* natrochalcite-type NaCo2Mo2O10H3: r²SCAN+U Co quadrupolar coupling constant CQ (absolute value) 100 MHz, frequency of the uppermost Co NQR line 21.2 MHz, Vzz at the Mo nucleus -4.20 ×10²¹ V/m², quadrupole asymmetry parameter for molybdenum 0.42, Mo quadrupolar coupling constant CQ (absolute value) 2.24 MHz, frequency of the uppermost Mo NQR line 0.650 MHz